{"formula": "SbSeI", "sg": "Pnma", "xc": "rVV10", "cell volume V (Z = 4) [Å³]": 398.4, "volume per atom [Å³]": 33.20}